We ran Meep, on r2SCAN on hexagonal Zr2TiO3 (P-62m) (gap: HSE06, wavelength: 365, period: 100, width: 30, height: 150) and found that its extinction ratio of the wire-grid polarizer at 365 nm is 26.3 dB and its TM transmittance of the wire grid at 365 nm is 67 %.